hexagonal CdS(11-20) on an YN(100) substrate by r²SCAN+rVV10 with HSE06 band edges => E_v(CdS) - E_v(YN) -0.833 eV, E_c(CdS) - E_c(YN) 0.294 eV
trigonal GaInAg2O4 (space group P-3m1), indium vacancy, in equilibrium with the host's decomposition products by r²SCAN with HSE06 band edges (remark: further charges may be stable) => formation energy for E_F in the middle of the band gap 4.61 eV
BaIr2P2 (space group I4/mmm) by PBEsol+SOC => electrical resistivity at 300 K 41.0 uOhm cm
orthorhombic MnBi2SbO8 (space group Cmmm) by r²SCAN+U => plasma frequency 2.29 eV, rms band velocity at the Fermi level 3.71 ×10⁵ m/s, bulk resistivity × electron mean free path 37.4 ×10⁻¹⁶ Ω m², lowest plasma frequency ω_p 1.55 eV, highest plasma frequency ω_p in any direction 3.15 eV, resistivity × MFP along the best axis 20.0 ×10⁻¹⁶ Ω m²
Hf2ZrRh4Si4 (space group Immm) by DFT-r2SCAN => mean Hf Bader volume 12.8 Å3, mean Zr Bader volume 14.6 Å3, mean Rh Bader volume 18.0 Å3, mean Si Bader volume 14.4 Å3
tetragonal WZr2Si2(1 0 0) slab (space group P4/mbm), 13.3 Å thick by DFT-r2SCAN => electron work function 3.91 eV
orthorhombic Rh5LaSb2 (space group Immm) by DFT-r2SCAN => shear elastic modulus 52.9 GPa, modulus of elasticity in tension 143 GPa, Poisson ratio 0.35, theoretical density 9.98 g/cm^3, bulk modulus 154 GPa, universal elastic anisotropy index 0.52
tetragonal ZrTe (space group P4/nmm) by r²SCAN+D4 => enthalpy of formation -1.01 eV per atom